## rhombohedral Ga5N2P3 (space group R3m)
DFT-PBEsol results
unit cell volume (hexagonal axes, Z = 3): 493.2 Å³

## monoclinic Ru3Co3Ni2Al4 (space group P2/m)
DFT-r2SCAN results
remark: doubtful
unit-cell volume (Z = 1): 145.3 Å³

## MgZn3S2Te2 (space group C2)
DFT-PBEsol results
cell volume: 386.8 Å³
number of atoms in the cell: 16

## Zr2FeRh (space group Cmmm)
DFT-PBEsol results
volume of the conventional unit cell (Z = 4): 262.6 Å³

## K4CuP2 (space group R-3m)
PET-OMat-S (machine-learned potential) results
cell volume V (hexagonal axes, Z = 3): 714.3 Å³

## orthorhombic ScInAlN3 (space group Imm2)
PET-OMat-S (machine-learned potential) results
volume of the unit cell: 132.8 Å³
number of atoms in the cell: 12
volume per atom: 11.07 Å³

## tetragonal La2TlH2 (space group I4/mmm)
DFT-r2SCAN results
cell volume V (10 atoms): 215.0 Å³
volume per atom: 21.50 Å³

## orthorhombic SrTiO3 (space group Amm2)
MACE-MPA-0 (machine-learned potential) results
cell volume V: 123.6 Å³
number of formula units Z: 2

## trigonal Ti3B16O6N16 (space group P-3)
DFT-r2SCAN results
unit-cell volume: 409.2 Å³
number of formula units Z: 1
volume per atom: 9.980 Å³

## cubic Fe2MnNi (space group Fm-3m)
MS-PBEl results
unit-cell volume (Z = 4): 182.7 Å³

## cubic AlVO4 (space group Fd-3m)
PBEsol+U results
cell volume: 527.2 Å³
number of atoms in the cell: 48

## trigonal CsTlTaCl6 (space group P3m1)
DFT-r2SCAN results
cell volume (Z = 1): 262.4 Å³

## orthorhombic ordered Hf0.25Ti0.75Si (space group Pmmm)
SevenNet-l3i5 (machine-learned potential) results
unit-cell volume: 123.3 Å³
number of atoms in the cell: 8

## orthorhombic BaCaH4 (space group Pmn21)
SevenNet-l3i5 (machine-learned potential) results
volume of the unit cell: 181.4 Å³
number of formula units Z: 2
volume per atom: 15.12 Å³

## Nb2Co (space group I4/mcm)
DFT-r2SCAN results
unit cell volume: 184.7 Å³
number of atoms in the cell: 12

## tetragonal MnAu4 (space group I4/m)
PET-OMat-S (machine-learned potential) results
conventional cell volume: 172.9 Å³
number of atoms in the cell: 10

## TiZrBi (space group I4/mmm)
PET-OMat-S (machine-learned potential) results
volume of the unit cell: 273.9 Å³
number of atoms in the cell: 12

## orthorhombic PbZrO3 (space group Amm2)
DFT-PBE results
unit cell volume: 150.1 Å³
number of formula units Z: 2

## cubic Ca8CoPt (space group Fm-3m)
DFT (LDA) results
unit cell volume (40 atoms): 1274 Å³

## monoclinic B3Ta3N8 (space group Pm)
DFT-PBE results
cell volume V: 158.8 Å³
number of atoms in the cell: 14

## rhombohedral HfMo2O6 (space group R32)
DFT-r2SCAN results
unit-cell volume (hexagonal axes): 349.9 Å³
number of formula units Z: 3
volume per atom: 12.96 Å³

## Ba4Hf3Ta8O23 (space group P-3m1)
DFT-r2SCAN results
cell volume V (38 atoms): 503.1 Å³

## MoNi7 (space group Fm-3m)
DFT-PBEsol results
unit cell volume: 350.5 Å³
number of formula units Z: 4
volume per atom: 10.95 Å³

## A15 Nb3Pt (space group Pm-3n)
DFT-PBE results
cell volume: 139.3 Å³
number of atoms in the cell: 8